DFT results

AuLiCuPSe4 [I-4] was studied in r2SCAN+SOC, where its formation energy equals -0.35 eV/atom. CdKO2Tl [I4mm, tetragonal] was studied in vdW-DF-cx (remark: doubtful: it includes the strain energy of another functional's geometry), where its formation energy equals -0.92 eV/atom.